RbNaCuBr4 [P-1] was studied in r²SCAN+rVV10 shifted to the HSE06 gap, where its static index of refraction (electronic only) equals 2.02, its high-frequency dielectric constant equals 4.07, its index of refraction n for 589 nm light equals 2.21, its Δn (long-wavelength limit) equals 0.514, its Δn at 589 nm equals 1.200 and its direct absorption onset at α = 1 μm⁻¹ equals 1.85 eV.
C14H13NOS [P21] was studied in r²SCAN+rVV10 shifted to the HSE06 gap, where its static index of refraction (electronic only) equals 1.80, its high-frequency dielectric constant equals 3.25, its index of refraction n for 589 nm light equals 1.84, its Δn (long-wavelength limit) equals 0.077, its Δn at 589 nm equals 0.085 and its Abbe number equals 28.
Ba2HgS5 [Pnma] was studied in r²SCAN+rVV10 shifted to the HSE06 gap, where its static index of refraction (electronic only) equals 2.26, its high-frequency dielectric constant equals 5.11, its index of refraction n for 589 nm light equals 2.37, its Δn (long-wavelength limit) equals 0.121, its Δn at 589 nm equals 0.137 and its direct absorption onset at α = 1 μm⁻¹ equals 2.83 eV.
C30H34 [P-1] was studied in r²SCAN+rVV10 shifted to the HSE06 gap, where its static index of refraction (electronic only) equals 1.93, its high-frequency dielectric constant equals 3.74, its index of refraction n for 589 nm light equals 2.02, its Δn (long-wavelength limit) equals 0.576, its Δn at 589 nm equals 0.791 and its direct absorption onset at α = 1 μm⁻¹ equals 1.45 eV.
Rb3LiCd2H8 [P-3m1] was studied in r²SCAN shifted to the HSE06 gap, where its static index of refraction (electronic only) equals 1.77, its high-frequency dielectric constant equals 3.13, its index of refraction n for 589 nm light equals 1.82, its Δn (long-wavelength limit) equals 0.000, its Δn at 589 nm equals 0.002 and its Abbe number equals 22.
KInSiS4 [Cmcm] was studied in r²SCAN+rVV10 shifted to the HSE06 gap, where its static index of refraction (electronic only) equals 2.05, its high-frequency dielectric constant equals 4.21, its index of refraction n for 589 nm light equals 2.13, its Δn (long-wavelength limit) equals 0.152, its Δn at 589 nm equals 0.188 and its Abbe number equals 20.
Within r²SCAN+rVV10 shifted to the HSE06 gap, C13H11BrN2O [P-1] is found to have a static index of refraction (electronic only) of 1.85, a high-frequency dielectric constant of 3.42, an index of refraction n for 589 nm light of 1.92, a Δn (long-wavelength limit) of 0.383, a Δn at 589 nm of 0.438 and an Abbe number of 16.
CsRb2PaO4 [C2/m] was studied in r²SCAN shifted to the HSE06 gap, where its static index of refraction (electronic only) equals 1.81, its high-frequency dielectric constant equals 3.28, its index of refraction n for 589 nm light equals 1.84, its Δn (long-wavelength limit) equals 0.115, its Δn at 589 nm equals 0.125 and its Abbe number equals 35.